Calculated properties

r2SCAN with HSE06 band edges predicts that substitutional carbon on the oxygen site in Pb$_4$O(BO$_3$)(PO$_4$) in P2$_1$/c, monoclinic (Wyck. 4e, frac. coords 0.21 0.72 0.16, defect's lowest-energy growth limit) has an E$_{form}$ at the VBM (q = +2) of 1.44 eV, an E$_{form}$ at the VBM (q = +1) of 3.76 eV, an E$_{form}$ at the VBM (q = -1) of 6.78 eV and an E$_{form}$ at the VBM (q = -2) of 8.92 eV.